{"formula": "Nb6VRh", "sg": "I4/mmm", "xc": "r2SCAN", "Vzz(V) [×10²¹ V/m²]": -4.89, "V quadrupolar asymmetry parameter ηQ": 0.03, "magnitude of the V quadrupole coupling constant [MHz]": 6.15, "highest V NQR frequency [MHz]": 1.32, "Vzz(Rh) [×10²¹ V/m²]": 1.43, "Rh quadrupolar asymmetry parameter ηQ": 0.07}